Calculated properties

A Vac<sub>O</sub>-Vac<sub>O</sub> pair in anatase TiO<sub>2</sub> was studied in hybrid DFT (HSE06) (remark: shallow levels aren't counted), where its only stable charge equals 4 e. Within hybrid DFT (HSE06), Sn on Ga's site next to Sn on In's site in InGaZnO4 (P2/m) (an ordered alloy) (remark: shallow levels aren't counted) is found to have an only stable charge of 2 e. Within hybrid DFT (HSE06), Al on Zn's site next to Cl on O's site in wurtzite ZnO (P63mc) (remark: shallow levels aren't counted) is found to have an only stable charge of 2 e.